Calculated properties

[r²SCAN] tetragonal Ga2PBi (space group I-42d): frequency of the lowest Γ-point optical mode (negative values denote imaginary frequencies) = 54.27 cm-1, average lattice thermal conductivity at 300 K = 12.38 W/mK, lattice thermal conductivity perpendicular to the c axis at 300 K = 13.05 W/mK, c-axis κ_lat at 300 K = 11.02 W/mK, average lattice thermal conductivity of the isotopically pure crystal at 300 K = 12.54 W/mK
[HSE06+SOC] orthorhombic CdSr2As2 (space group Cmc21): Seebeck coefficient S of the undoped material at 600 K = -611 μV K⁻¹, Seebeck coefficient S of the undoped material at 900 K = -427 μV K⁻¹
[PBEsol+DMFT at 600 K with a fixed double counting] cubic CuCoFe2 (space group Fm-3m), double counting: fixed, bands: pbesol, kelvin: 600: spectral weight on magnetic ions normalised to the total at the poorer edge of the DMFT energy gap, assigned 0 if there is no gap or a broad band sets it = 0.00 %, average long-lived magnetic moment of the Fe atoms from DMFT = 2.36 μB
[r2SCAN+U] tetragonal MnWO4 (manganese(II) tungstate) (space group I41md): modulus of elasticity in shear = 46 GPa, modulus of elasticity in tension = 123 GPa
[r2SCAN+rVV10 with HSE06 band edges] Ba3P2O8(0001)/rhombohedral Ga2O3(01-12) heterojunction: valence band discontinuity ΔE_v (positive if higher in Ba3P2O8) = 0.520 eV, conduction band discontinuity ΔE_c (positive if higher in Ba3P2O8) = 2.94 eV
[r²SCAN] orthorhombic Ga2Ni2La3 (space group Pbcm): Drude plasma frequency = 1.75 eV, v_F,rms = 1.97 ×10⁵ m/s, bulk resistivity × electron mean free path = 34.3 ×10⁻¹⁶ Ω m², minimum plasma energy ħω_p = 1.37 eV, ω_p,max = 1.95 eV, ρ_0λ along the best axis = 28.1 ×10⁻¹⁶ Ω m²
[HSE06, on the structure from r2SCAN] monoclinic MoHfO4 (space group P2/c): high-frequency dielectric constant = 5.22
[r2SCAN shifted to the HSE06 gap] trigonal NaScF4 (sodium scandium tetrafluoride) (space group P31): RI at 589 nm (polarization ⊥ c) = 1.48, RI at 589 nm (along c) = 1.46; vs observed: NaScF4 (hexagonal): refractive index 1.431 (at 589 nm, in the basal plane)
[r2SCAN+rVV10 shifted to the HSE06 gap] orthorhombic Sr4As3 (space group Pbam): n(0) = 2.79, high-frequency dielectric constant = 7.76, refractive index at 589 nm = 3.31, zero-frequency electronic birefringence Δn(0) = 0.089, birefringence at a wavelength of 589 nm = 0.051, direct-transition absorption onset at α = 1 × 10⁴ cm⁻¹ = 1.90 eV
[GGA-PBEsol] monoclinic ordered Cd0.4Hg0.6S0.2Te0.8 (space group Cm), -1.6% uniaxial strain along [010]: frequency of the lowest Γ-point optical mode (negative values denote imaginary frequencies) = 19.19 cm-1
[GW (G₀W₀@HSE06)] triclinic C6H16O14 (space group P-1), at 0.5 GPa: calculated band gap = 8.53 eV
[r2SCAN+rVV10] monolayer ZrS2 on TaC(100): ideal work of separation (unrelaxed) = 1.258 J/m², interlayer distance = 2.672 Å, work function Φ of the contact = 3.644 eV, vacuum-level shift ΔE_vac upon sheet adsorption = 1.557 eV